DFT results

formula & symmetry & case & theory & remark & result \\
\hline
Ca3Au2Sn3 & Cmcm & - & r2SCAN & - & plasma frequency 3.35 eV; rms band velocity at the Fermi level 5.58 ×10⁵ m/s; ρ·λ 25.5 ×10⁻¹⁶ Ω m²; ω$_p$,min 2.80 eV; ω$_p$,max 4.19 eV; best-axis ρλ 16.5 ×10⁻¹⁶ Ω m² \\
monoclinic CrP$_2$O$_6$ & No. 15 & - & r²SCAN+U & elastically unstable & elastic constant C$_{46}$ -7.7 GPa \\
Heusler FeCo2Ge & Fm-3m & - & HSEsol & without LO-TO splitting & highest Γ-point phonon frequency 263 1/cm \\
Ag(111)/ilmenite-type ZnTiO$_3$(10$\bar{1}$4) interface & - & - & r²SCAN+rVV10 & - & film–substrate separation 1.78 angstrom \\
tetragonal hafnium telluride (Hf$_5$Te$_4$) & No. 87 & Ba substituting for Hf (12-fold site), 1 in 15 & HSE12 & - & density of states within about 0.4 eV of the Fermi energy 0.429 states/eV per atom \\
orthorhombic cerium nickel silicide (CeNi$_4$Si) & No. 65 & - & r2SCAN & - & real part of the dielectric function at 633 nm -8.9; ε$_2$ at 633 nm 22 \\
orthorhombic ordered Hf$_{0.5}$Zr$_{0.5}$Rh & No. 38 & - & r2SCAN & - & electron occupation of the 5d subshell per hafnium atom 2.8; normalized first moment of the occupied Hf 5d projected density of states about E$_F$ -2.67 eV; electron occupation of the 4d subshell per zirconium atom 2.9; normalized first moment of the occupied Zr 4d projected density of states about E$_F$ -2.64 eV; electron occupation of the 4d subshell per rhodium atom 8.3; normalized first moment of the occupied Rh 4d projected density of states about E$_F$ -3.00 eV \\
MnNi2Cu & I4/mmm & - & r2SCAN & - & spontaneous magnetization 1.15 T; spin polarization at E$_F$ -23 % \\
KNaNdTaO5 & P4/nmm & - & r2SCAN & - & elastic constant C$_{11}$ 191 GPa; elastic constant C$_{12}$ 39.4 GPa; elastic constant C$_{13}$ 47.3 GPa; elastic constant C$_{33}$ 117 GPa; elastic constant C$_{44}$ 32.3 GPa; elastic constant C$_{66}$ 31.0 GPa \\
tetragonal LaAg$_2$Zn$_2$ intermetallic & No. 139 & - & r2SCAN & - & La 5d contribution to N(E$_F$) in states per eV per La atom 1.52; La 4f contribution to N(E$_F$) in states per eV per La atom 0.19; Ag 4d contribution to N(E$_F$) in states per eV per Ag atom 0.048; Zn 3d contribution to N(E$_F$) in states per eV per Zn atom 0.007 \\
tetragonal thallium cadmium bromide (Tl$_4$CdBr$_6$) & No. 128 & - & r²SCAN+rVV10 & - & zz component of the Tl electric-field-gradient tensor in its principal axis system -3.81 ×10²¹ V/m²; η$_Q$(Tl) 0.91; zz component of the Cd electric-field-gradient tensor in its principal axis system -7.79 ×10²¹ V/m²; η$_Q$(Cd) 0.00 \\
monoclinic CaFe$_3$O$_{13}$P$_3$ & No. 11 & at 300 K & r²SCAN+U & - & frequency below which phonons contribute 50% of κ$_L$ in 100 nm grains 74 1/cm; frequency below which phonons contribute 90% of κ$_L$ in 100 nm grains 223 1/cm \\